- potassium vanadium oxide KV3O7 in Pmmn, temperature: 300: Boltzmann equation in r²SCAN ⟨Γ/ω⟩ (phonon BTE, r2SCAN, 300 K) 4.70 %, ratio of coherence conductivity κ_c to total lattice thermal conductivity κ_L at 300 K (BTE with the r2SCAN functional) 27.00 %
- cesium titanium oxide Cs4TiO4 in P-1, temperature: 300: Boltzmann equation in r²SCAN ⟨Γ/ω⟩ (phonon BTE, r2SCAN, 300 K) 11.02 %
- rubidium tin oxide Rb2Sn2O3 in R-3m: Boltzmann equation in r²SCAN+rVV10 ⟨Γ/ω⟩ (phonon BTE, r2SCAN, 300 K) 9.30 %